We ran DFT-HSE06 on MgCu2Se2 in R-3m, No. 166 and found that its volume of the conventional unit cell (hexagonal axes) is 273.2 Å³ and its number of atoms in the cell is 15.

When double perovskite La2FeIrO6 is calculated with DFT-r2SCAN, the volume of the conventional unit cell is 248.6 Å³ and the number of formula units Z is 2.

When CoPd4In3 in P2/m, No. 10 is calculated with PET-OMat-S (machine-learned potential), the volume of the conventional unit cell (Z = 1) is 134.4 Å³ and the volume per atom is 16.80 Å³.

When Ga2PAs in P-4m2, No. 115 is calculated with MACE-MPA-0 (machine-learned potential), the volume of the conventional unit cell is 177.8 Å³ and the number of formula units Z is 2.

When MoAl in P4/nmm is calculated with SOGGA, the volume of the conventional unit cell (Z = 2) is 59.88 Å³.

We ran PET-OMat-S (machine-learned potential) on YCrRh6 in P4/mmm, No. 123 and found that its volume of the conventional unit cell is 120.0 Å³, its number of formula units Z is 1 and its volume per atom is 15.00 Å³.

When Eu7F12ClBr in P-6 is calculated with PBE+U, the volume of the conventional unit cell (21 atoms) is 359.7 Å³.

We ran DFT-PBE on cubic lanthanum ferrite in Pm-3m, No. 221 and found that its volume of the conventional unit cell is 58.06 Å³, its number of formula units Z is 1 and its volume per atom is 11.61 Å³.

We ran PET-OMat-S (machine-learned potential) on Cs2LiBiCl6 in P4/mmm, No. 123 and found that its volume of the conventional unit cell (Z = 1) is 334.8 Å³ and its volume per atom is 33.48 Å³.

We ran DFT-r2SCAN on CIPS (CuInP2S6) in Cc and found that its volume of the conventional unit cell (Z = 4) is 882.4 Å³.

We ran DFT-HSE06 on MgS in F-43m and found that its volume of the conventional unit cell is 181.6 Å³ and its number of atoms in the cell is 8.

When Li2TaNbO6 in Pmm2 is calculated with DFT-PBE, the volume of the conventional unit cell is 127.5 Å³ and the number of atoms in the cell is 10.